First-principles data

PBEsol with spin–orbit coupling predicts that HfGeSe (P4/nmm) has a superconducting Tc (mu* = 0.10) of 0.00 K and a superconducting Tc (mu* = 0.16) of 0.00 K.

DFT-r2SCAN gives Pd2Zr (I4/mmm) a superconducting Tc (mu* = 0.10) of 0.00 K and a superconducting Tc (mu* = 0.16) of 0.00 K.

DFT-r2SCAN gives ScPdZn (Cmcm) a superconducting Tc (mu* = 0.10) of 0.31 K and a superconducting Tc (mu* = 0.16) of 0.00 K.

DFT-r2SCAN gives RuNb15 (Pm-3m) a superconducting Tc (mu* = 0.10) of 13 K and a superconducting Tc (mu* = 0.16) of 8.7 K.